First-principles data

HSE06 predicts that F on O's site in HfSnO4 [Cmmm] (site 4h at 0.2 0 0.5) (remark: further charges may be stable) has a (0/+) donor level above the valence band of 4.10 eV and a (0/+) donor level below the conduction band of 0.02 eV.

r2SCAN+rVV10 with HSE06 band edges gives Ba vacancy in Ba13Sn8Si6As22 [I-42m] (site 16j at 0.13 0.37 0.58) a (-/0) acceptor level above the valence band of 0.03 eV, a (-/0) acceptor level below the conduction band of 1.15 eV, a (2-/-) double acceptor level above the valence band of 0.11 eV and a (2-/-) double acceptor level below the conduction band of 1.07 eV.

HSE06 predicts that the Sr–Y complex (Sr(La)–Y(La)) in A-La2O3 (remark: the host may rearrange around Sr_La–Y_La(+1)) has a (0/+) donor level above the valence band of 0.47 eV and a (0/+) donor level below the conduction band of 4.84 eV.

HSE06 gives interstitial O in Li2HfO3 [C2/c] a (0/+) donor level above the valence band of 0.44 eV, a (0/+) donor level below the conduction band of 5.58 eV, a (-/0) acceptor level above the valence band of 3.19 eV, a (-/0) acceptor level below the conduction band of 2.83 eV, a (2-/-) double acceptor level above the valence band of 3.37 eV and a (2-/-) double acceptor level below the conduction band of 2.65 eV.

HSE06 predicts that a substitutional Li impurity at the Zn site (Li(Zn)) in ZnCd4Se5 [R3m] (remark: further charges may be stable) has a (-/+) transition level above the valence band of 0.11 eV and a (-/+) transition level below the conduction band of 1.46 eV.

HSE06 predicts that a substitutional Al impurity at the Si site (Al(Si)) in MgBa4Si2N6 [Fddd] (remark: further charges may be stable) has a (-/0) acceptor level above the valence band of 0.49 eV and a (-/0) acceptor level below the conduction band of 2.07 eV.

HSE06 gives an O-site vacancy (V(O)) in Pb3GeO5 [P21] (Wyckoff position 2a (0.12, 0.69, 0.89)) (remark: further charges may be stable) a (+/2+) double donor level above the valence band of 1.69 eV, a (+/2+) double donor level below the conduction band of 1.61 eV, a (0/+) donor level above the valence band of 1.73 eV, a (0/+) donor level below the conduction band of 1.57 eV, a (2-/0) transition level above the valence band of 3.21 eV and a (2-/0) transition level below the conduction band of 0.10 eV.

r2SCAN predicts that a substitutional S impurity at the O site (S(O)) in non-crystalline ZrO2 (site-averaged) (remark: the same calculation in HSE06 failed its lab check; a learned potential made the glass) has a (+/2+) double donor level above the valence band of 2.34 eV, a (0/+) donor level above the valence band of 1.19 eV, a (-/0) acceptor level above the valence band of 3.78 eV and a (0/2+) transition level above the valence band of 1.76 eV.

r2SCAN with HSE06 band edges gives an O interstitial (O(i)) in Sn3TiO8 [Immm] (remark: further charges may be stable) a (2-/0) transition level above the valence band of 2.69 eV and a (2-/0) transition level below the conduction band of 1.07 eV.

HSE06 gives Zn vacancy in Zn2TeSe [P-4m2] a (2-/-) double acceptor level above the valence band of 0.94 eV and a (2-/-) double acceptor level below the conduction band of 1.05 eV.

HSE06 gives a substitutional N impurity at the O site (N(O)) in PdLa2BaO5 [P4/mbm] (8k position, fractional coordinates 0.36, 0.86, 0.24) a (0/+) donor level above the valence band of 1.08 eV, a (0/+) donor level below the conduction band of 3.19 eV, a (-/0) acceptor level above the valence band of 1.68 eV and a (-/0) acceptor level below the conduction band of 2.60 eV.

r2SCAN with HSE06 band edges gives a N interstitial (N(i)) in cubic Hf3N4 [I-43d] a (0/+) donor level above the valence band of 0.55 eV, a (0/+) donor level below the conduction band of 1.40 eV, a (-/0) acceptor level above the valence band of 0.65 eV and a (-/0) acceptor level below the conduction band of 1.30 eV.

HSE06 predicts that Cl on S's site next to a vacancy of W in 2H-WS2 [P63/mmc] has a (-/0) acceptor level above the valence band of 0.32 eV, a (-/0) acceptor level below the conduction band of 1.19 eV, a (2-/-) double acceptor level above the valence band of 0.89 eV and a (2-/-) double acceptor level below the conduction band of 0.62 eV.

HSE06 predicts that an Al interstitial defect (Al(i)) in HfSiO4 [I41/amd] has a (+/3+) transition level above the valence band of 4.87 eV, a (+/3+) transition level below the conduction band of 2.36 eV, a (0/+) donor level above the valence band of 6.26 eV, a (0/+) donor level below the conduction band of 0.97 eV, a (3-/2-) triple acceptor level above the valence band of 6.55 eV and a (3-/2-) triple acceptor level below the conduction band of 0.69 eV.

HSE06 predicts that Ge on Ga's site in Ga2GeO5 [Cmcm] (remark: further charges may be stable) has a (0/+) donor level above the valence band of 4.53 eV and a (0/+) donor level below the conduction band of 0.02 eV.

r2SCAN with HSE06 band edges gives an As-site vacancy (V(As)) in AgSnO5As [C2/c] (remark: further charges may be stable) a (2-/0) transition level above the valence band of 0.96 eV and a (2-/0) transition level below the conduction band of 1.33 eV.

r2SCAN+rVV10 with HSE06 band edges predicts that a substitutional La impurity at the Ba site (La(Ba)) in MgCaBaAsP [Cmc21] (remark: further charges may be stable) has a (0/+) donor level above the valence band of 1.29 eV and a (0/+) donor level below the conduction band of 0.02 eV.

HSE06 predicts that a substitutional W impurity at the Ta site (W(Ta)) in TaBa3NaO6 [R-3c] has a (0/+) donor level above the valence band of 3.72 eV, a (0/+) donor level below the conduction band of 1.20 eV, a (-/0) acceptor level above the valence band of 4.29 eV, a (-/0) acceptor level below the conduction band of 0.63 eV, a (2-/-) double acceptor level above the valence band of 4.77 eV and a (2-/-) double acceptor level below the conduction band of 0.15 eV.

HSE06 predicts that interstitial Zr in Sr6ZrO8 [Fm-3m] (remark: further charges may be stable) has a (-/0) acceptor level above the valence band of 5.16 eV, a (-/0) acceptor level below the conduction band of 0.14 eV, a (2-/-) double acceptor level above the valence band of 5.20 eV and a (2-/-) double acceptor level below the conduction band of 0.10 eV.

DD-RSH-CAM predicts that a F-site vacancy (V(F)) in HfKS2F [P21/m] (remark: further charges may be stable) has a (0/+) donor level above the valence band of 3.62 eV and a (0/+) donor level below the conduction band of 0.08 eV.

r2SCAN+rVV10 with HSE06 band edges gives a substitutional Cr impurity at the Al site (Cr(Al)) in Al2Ag2Te3S [C2] a (0/+) donor level above the valence band of 0.41 eV, a (0/+) donor level below the conduction band of 1.74 eV, a (-/0) acceptor level above the valence band of 1.20 eV, a (-/0) acceptor level below the conduction band of 0.95 eV, a (2-/-) double acceptor level above the valence band of 2.06 eV and a (2-/-) double acceptor level below the conduction band of 0.09 eV.

DD-RSH-CAM gives a H interstitial defect (H(i)) in Ruddlesden–Popper Ti2Sr3O7 a (-/+) transition level above the valence band of 4.06 eV and a (-/+) transition level below the conduction band of 0.60 eV.

HSE06 gives a H interstitial defect (H(i)) in Ba3As2P4O16 [C2/c] (remark: further charges may be stable) a (-/+) transition level above the valence band of 3.52 eV and a (-/+) transition level below the conduction band of 2.65 eV.

r2SCAN with HSE06 band edges predicts that a substitutional N impurity at the O site (N(O)) in AgPO3 [P21/c] (crystallographic site 4e, x/a = 0.43, y/b = 0.63, z/c = 0.29) (remark: further charges may be stable) has a (-/0) acceptor level above the valence band of 1.24 eV and a (-/0) acceptor level below the conduction band of 2.58 eV.

r2SCAN+rVV10 with HSE06 band edges gives Ni on Mg's site in MgCd4S5 [I-4] a (0/+) donor level above the valence band of 0.62 eV, a (0/+) donor level below the conduction band of 1.96 eV, a (-/0) acceptor level above the valence band of 2.42 eV and a (-/0) acceptor level below the conduction band of 0.16 eV.

r2SCAN predicts that a substitutional Si impurity at the Al site (Si(Al)) in non-crystalline LaAlO3 (site-averaged) (remark: the same calculation in HSE06 failed its lab check; a learned potential made the glass) has a (0/+) donor level above the valence band of 3.96 eV, a (-/0) acceptor level above the valence band of 3.55 eV and a (-/+) transition level above the valence band of 3.76 eV.

HSE06 gives a substitutional Sn impurity at the Bi site (Sn(Bi)) in ScBiSr2O6 [P21/c] a (+/2+) double donor level above the valence band of 0.07 eV, a (+/2+) double donor level below the conduction band of 3.64 eV, a (-/+) transition level above the valence band of 0.83 eV and a (-/+) transition level below the conduction band of 2.87 eV.

r2SCAN with HSE06 band edges gives Br on Se's site in PtGeSe [Pca21] (remark: further charges may be stable) a (0/+) donor level above the valence band of 0.85 eV and a (0/+) donor level below the conduction band of 0.01 eV.

r2SCAN with HSE06 band edges gives a substitutional W impurity at the Sb site (W(Sb)) in double perovskite ScCa2SbO6 (remark: further charges may be stable) a (-/0) acceptor level above the valence band of 4.69 eV and a (-/0) acceptor level below the conduction band of 1.10 eV.

PBE0 predicts that the C–C complex (C(O)–C(O)) in beta-Ga2O3 [C2/m] has a (+/2+) double donor level above the valence band of 3.23 eV, a (-/+) transition level above the valence band of 3.31 eV and a (2-/-) double acceptor level above the valence band of 3.87 eV.

HSE06 predicts that a Ba interstitial (Ba(i)) in Bi4Mg5Ba [P-3m1] (remark: further charges may be stable) has a (+/2+) double donor level above the valence band of 0.56 eV, a (+/2+) double donor level below the conduction band of 0.03 eV, a (0/+) donor level above the valence band of 0.59 eV and a (0/+) donor level below the conduction band of 0.00 eV.

HSE06 gives a substitutional Al impurity at the Mg site (Al(Mg)) in HgMg2S3 [Fdd2] (Wyckoff position 8a (0, 0, 0)) (remark: further charges may be stable) a (0/+) donor level above the valence band of 2.70 eV and a (0/+) donor level below the conduction band of 0.04 eV.